Calculated properties

At the r2SCAN+rVV10 level, rhombohedral YBiTe3 (R-3m) (temperature: 300) shows an isotropic average of the lattice thermal conductivity tensor at 300 K without isotopic disorder (phonon Boltzmann equation, r2SCAN meta-GGA) of 1.96 W/(m·K), a four-phonon scattering fraction for heat-carrying modes at 300 K from the Boltzmann transport equation with r2SCAN of 8.8 % and a cutoff MFP giving half of the total lattice thermal conductivity at 300 K by the BTE with the r2SCAN meta-GGA of 28.2 nm. According to r²SCAN, monoclinic MgTa4O11 (C2) (temperature: 300) has an isotropic average of the lattice thermal conductivity tensor at 300 K without isotopic disorder (phonon Boltzmann equation, r2SCAN meta-GGA) of 3.92 W/(m·K), a four-phonon scattering fraction for heat-carrying modes at 300 K from the Boltzmann transport equation with r2SCAN of 6.8 % and a cutoff MFP giving half of the total lattice thermal conductivity at 300 K by the BTE with the r2SCAN meta-GGA of 22.7 nm.